DFT-r2SCAN run on IrMoSi (Pnma, No. 62) finished: average volume per atom = 14.2 Å³ per atom
r2SCAN+rVV10 run on Ca4SbS2 (Cmcm, No. 63) finished: Vzz at the Sb nucleus = -15.1 ×10²¹ V/m², quadrupole asymmetry parameter for antimony = 0.47, magnitude of e²qQ/h at the Sb site = 198 MHz, highest-frequency Sb NQR line = 57.1 MHz, Vzz at the S nucleus = 1.58 ×10²¹ V/m², quadrupole asymmetry parameter for sulfur = 0.24
r2SCAN+rVV10 with HSE06 band edges run on Fm-3m NaCl(100) on Pna21 ZnCl2(010) finished: VBO (NaCl − ZnCl2) = -0.236 eV, CBO (NaCl − ZnCl2) = 0.882 eV
DFT-r2SCAN run on HfGeSiN4 (I212121, No. 24), aluminum atom occupying a silicon lattice site (Al_Si), sublattice concentration 1/4 finished: lattice constant a = 6.083 angstrom, unit-cell parameter b = 6.953 angstrom, unit-cell edge length c = 7.462 angstrom, mean distance between the dopant and its 4 nearest neighbours = 1.861 angstrom, per-atom volume change ΔV/V0 = 1.462 %
r2SCAN+rVV10 run on UTe2I2 (C2/m, No. 12) finished: largest local spin moment inside an integration sphere = 2.19 Bohr magnetons
DFT-r2SCAN run on IrPdSr2O6 (C2/m, No. 12), temp. 300 K finished: κL along a in a single 100 nm grain = 2.9 W/mK, κL along b in a single 100 nm grain = 4.2 W/mK, intragrain lattice thermal conductivity along c for a grain size of 100 nm = 5.0 W/mK
r2SCAN+U+rVV10 run on InMn2K3Cl9 (P-3m1, No. 164) finished: minimum manganese–chlorine bond distance d_min = 2.48 angstrom, minimum indium–chlorine bond distance d_min = 2.67 angstrom, minimum potassium–chlorine bond distance d_min = 3.55 angstrom
r2SCAN+rVV10 run on Nb2TaSe4S2 (Cm, No. 8) finished: E_f = -1.06 eV/atom
DFT-r2SCAN run on TaReC (P4/nmm), (001) surface finished: work function φ = 3.43 eV
DFT-PBEsol run on WV2Si2, (100) thin film, film thickness ~10 Å, plane indexed on the ordered lattice finished: electronic DOS in a window of about ±0.2 eV centered on the Fermi energy = 0.758 states/eV per atom
r2SCAN+U run on Np2Cs5F12 (P-1, No. 2) finished: partial DOS of Np 6d states at EF per eV and Np atom = 0.033, partial DOS of Np 5f states at EF per eV and Np atom = 4.09, partial DOS of F 2p states at EF per eV and F atom = 0.041
DFT-r2SCAN run on Bi2GeO5 (Cm, No. 8) finished: largest linear electro-optic coefficient = 8.69 pm/V, (n³r)_max = 87.6 pm/V, maximum n³r/ε with ε along the applied field = 7.03 pm/V